Calculated properties

formula	symmetry	functional	plasma frequency ωp [eV]	RMS Fermi velocity [×10⁵ m/s]	ρλ [×10⁻¹⁶ Ω m²]	ωp,min [eV]	maximum plasma energy ħω_p [eV]	figure of merit ρλ along the optimal transport axis [×10⁻¹⁶ Ω m²]
Y3Pt12Sn	P4/mmm	DFT-r2SCAN	3.42	3.52	16.7	2.72	3.72	14.6
MAX-phase AlCCr2	-	DFT-r2SCAN	2.75	2.76	19.2	1.43	3.21	14.5